Boltzmann equation in PET-MAD, on a structure that the potential relaxed and DFT didn't, with Cs's mass set to 39.1 run on CsLiSc2Si4O12 [C2/m], temperature: 300, mass of: Cs, mass: 39.1 finished: κ_C/(κ_P + κ_C) at T = 300 K (MLIP-based phonon BTE, mass substitution on one element) = 6.59 %, four-phonon scattering fraction for heat-carrying phonons at 300 K (BTE, MLIP, one element's mass changed) = 5.0 %, Λ_50 at 300 K (phonon BTE, MLIP, mass of one element changed) = 14.7 nm, κ_lat(300 K) along the a axis from the BTE with MLIP force constants and mass substitution on one element = 12.24 W/(m K), κ_L along b at 300 K (BTE, MLIP, one element's mass modified) = 11.09 W/(m K), lattice thermal conductivity along the c axis at 300 K (BTE, machine-learning potential) with the atomic mass of one element changed = 1.38 W/(m K)